DFT results

- strontium silver gold oxide Sr2AgAuO4 (No. 12): r²SCAN highest zone-center phonon frequency of the computed cell 551.2 1/cm, ΔE_mix vs. C2/m SrAuO2 and C2/m SrAgO2 26.44 meV atom⁻¹
- Hf2AlN MAX phase (No. 194): Boltzmann equation in r2SCAN (remark: without scattering by electrons; metallic, and in good metals electrons carry most of the heat; the lattice part leaves out scattering by electrons, so may be too high) charge-carrier thermal conductivity LσT at 300 K calculated with r²SCAN 40.00 W m-1 K-1, ratio of largest to smallest principal lattice thermal conductivity at 300 K from the phonon Boltzmann equation at the r²SCAN level 1.73, κ_lat along the lowest-conductivity axis (T = 300 K, BTE, r²SCAN) 16.17 W m-1 K-1, r2SCAN BTE lattice thermal conductivity at 300 K, averaged over x, y and z 24.09 W m-1 K-1
- ordered Hg0.5Zn0.5Se (No. 33): r2SCAN + spin-orbit coupling (remark: The undoped crystal's own electrons and holes change the coefficient by 10 μV/K or more up to 10¹⁸ per cm³ at 600 K and up to 10¹⁹ at 900 K, and the second set's often at heavier doping and lower temperature too. Those values, of which some even have their sign reversed, hang on the gap, and on giving electrons and holes the same relaxation time. r2SCAN usually makes a gap too narrow. HSE06 gives these bands a gap of 0.97 eV) S (undoped, τ ∝ 1/DOS, 300 K) -743 μV K⁻¹, S (undoped, τ ∝ 1/DOS, 600 K) -353 μV K⁻¹, S (undoped, τ ∝ 1/DOS, 900 K) -226 μV K⁻¹
- Lu2CS (R-3m): r2SCAN-L ΔE_f -1.5 eV per atom
- MnP-type FeP, (011) surface, P-terminated, with Fe beneath: r²SCAN outward displacement of the outermost P atoms relative to the slab centre 0.03 angstrom
- Sr4CoFeO8 (Cmmm): r2SCAN+U electron band mass 0.92 m0
- film of cubic PbS (100) on orthorhombic CaSO4 (010): r2SCAN+rVV10 with HSE06 band edges VBM of PbS relative to CaSO4 3.91 eV, CBM of PbS relative to CaSO4 -3.86 eV
- ordered InAs0.75P0.25 (No. 25), point defect V(As), Wyckoff position 1c at (0.5, 0, 0.25), growth conditions giving the defect its lowest formation energy: r2SCAN+rVV10 with HSE06 band edges defect formation energy at mid-gap 2.06 eV
- wurtzite InN (No. 186): r2SCAN + spin-orbit coupling (remark: The undoped crystal's own electrons and holes change the coefficient by 10 μV/K or more up to 10¹⁹ per cm³ at 300 K, up to 10²⁰ at 600 K and up to 10²⁰ at 900 K, and the second set's often at heavier doping and lower temperature too. Those values, of which some even have their sign reversed, hang on the gap, and on giving electrons and holes the same relaxation time. r2SCAN usually makes a gap too narrow. HSE06 gives these bands a gap of 0.68 eV) undoped conductivity σ divided by scattering time τ at 300 K 0.33 ×10¹⁸ per Ω m s, undoped conductivity σ divided by scattering time τ at 600 K 1.2 ×10¹⁸ per Ω m s, undoped conductivity σ divided by scattering time τ at 900 K 2.6 ×10¹⁸ per Ω m s
- CuFeCrO4 (P4122): r2SCAN+U effective density of states in the valence band at 300 K 2.7e+20 cm⁻³, valence-band separation E_v1 − E_v2 within the VBM spin channel 0.00 eV, splitting between the highest spin-up and highest spin-down valence states 0.48 eV
- TiNbAu6 intermetallic (No. 12): r²SCAN magnitude of the Nb quadrupole coupling constant 52.1 MHz, highest Nb NQR frequency 8.69 MHz
- magnesium manganese oxide Mg3MnO4 (No. 139): r²SCAN (remark: not the ground state) largest atomic spin magnetic moment 4.337 μB